PET-OMat-S (machine-learned potential) gives NaGaTe2 [I-42d] (remark: doubtful: it relaxed to a cell whose proportions differ from the given one's by over 8%) a unit cell volume (Z = 4) of 564.9 Å³.
DFT-r2SCAN predicts that Mg2Rh [I4/mcm] has a unit cell volume (12 atoms) of 220.7 Å³ and a volume per atom of 18.39 Å³.